BSe, 2D slab, two layers, turned 180°, Se over B
functional: LDA
ionization potential: 5.56 eV

NbW (P4/nmm, no. 129)
functional: r2SCAN
plasma frequency: 7.58 eV
rms Fermi velocity: 8.14 ×10⁵ m/s
resistivity times mean free path: 7.30 ×10⁻¹⁶ Ω m²
lowest plasma frequency: 7.42 eV
highest plasma frequency: 7.67 eV
resistivity times mean free path along best axis: 7.06 ×10⁻¹⁶ Ω m²

MnZn$_{3}$Te$_{4}$ (P$\bar{4}$2m, no. 111), substitutional Cu on the Zn site (site 2 of 2), 1 in 12
functional: PBEsol
computed widest gap near the Fermi level: 0.540 eV
computed gap between filled and empty levels: 0.000 eV

LaYSe$_{3}$ (Pnma, no. 62)
functional: r2SCAN with spin–orbit coupling
valence spin splitting: 0.00 meV
valence spin splitting coefficient α: 0.00 eV Å
conduction spin splitting: 0.00 meV
conduction spin splitting coefficient α: 0.00 eV Å

Rb2BeVS4 (Fddd)
functional: r2SCAN+rVV10
formation energy: -1.30 eV per atom

Ca$_{5}$Sn$_{3}$ (I4/mcm, no. 140)
functional: r2SCAN
permittivity at 633 nm (ε1): 16
permittivity at 633 nm (ε2): 23

Mg5ZnO6 (C2/m), Co on Mg's site, site 2a at 0 0 0
functional: HSE06
remark: further charges may be stable
transition level above valence band (+2/+1): 0.18 eV
transition level below conduction band (+2/+1): 5.32 eV
transition level above valence band (+1/0): 1.52 eV
transition level below conduction band (+1/0): 3.98 eV
transition level above valence band (0/-1): 4.69 eV
transition level below conduction band (0/-1): 0.82 eV

Zr$_{4}$Zn$_{2}$N (Fd$\bar{3}$m, no. 227)
functional: r2SCAN
volume: 17.2 Å³ per atom

Rb$_{2}$MoO$_{2}$F$_{4}$ (Ama2, no. 40), vacant F site, site 8c at 0.07 0.38 0.74, in the growth that favours it most
functional: r2SCAN with HSE06 band edges
formation energy with Fermi level at valence band top (charge +1): -2.94 eV
formation energy with Fermi level at valence band top (charge 0): 1.24 eV

Ca$_{2}$Pd$_{3}$Ga (R$\bar{3}$m, no. 166)
functional: BEEF-vdW
formation energy: -0.77 eV per atom

LaCuAlSi$_{2}$ (I$\bar{4}$m2, no. 119)
functional: r2SCAN
formation energy: -0.51 eV per atom

YCoGe$_{3}$ (I4mm, no. 107)
functional: r2SCAN
states at the Fermi level per eV per atom of its element (Y 4d): 0.24
states at the Fermi level per eV per atom of its element (Co 3d): 0.52
states at the Fermi level per eV per atom of its element (Ge 4s): 0.042
states at the Fermi level per eV per atom of its element (Ge 4p): 0.18

Hf$_{3}$Cr$_{2}$Ga$_{6}$ (Pmmn, no. 59)
functional: r2SCAN
volume: 16.7 Å³ per atom

TiRuSi (231) (Ima2, no. 46)
functional: r2SCAN
surface energy: 2.22 J/m²

Pd$_{6}$Sn$_{2}$As (P$\bar{6}$2m, no. 189)
functional: r2SCAN
resistivity rise at 300 K: 0.34 % per K
resistivity at 77 K: 3.3 μΩ cm
resistivity of 8nm wire along best of three axes at 300 K: 45 μΩ cm
current weighted mean free path at 300 K: 15 nm
Drude lifetime at 300 K: 17 fs
electronic thermal conductivity by Wiedemann Franz at 300 K: 47 W/(m K)

MgScInS$_{4}$ (Imma, no. 74), substitutional Se on the S site (next to 1 In, 2 Mg and 1 Sc), 1 in 16
functional: r2SCAN
lattice constant a: 7.554 Å
lattice constant b: 7.599 Å
lattice constant c: 10.76 Å
mean distance from the doped site to its 4 nearest neighbours: 2.629 Å
change in volume per atom: 0.923 %